We ran DFT (r2SCAN) on calcium peroxide [C2/c] and found that its bulk modulus is 99 GPa. When NiThP2O8 [P-3m1] is calculated with r2SCAN+U, the electron effective mass is 21.00 m_e. We ran hybrid DFT (HSE06) on WNbGeC3 [P3m1] and found that its lowest optical phonon at the zone centre (negative if imaginary) is 89.67 cm⁻¹. We ran HSE06+D3 on Y2H2ClI3 [P3m1] and found that its calculated smallest direct gap is 4.162 eV.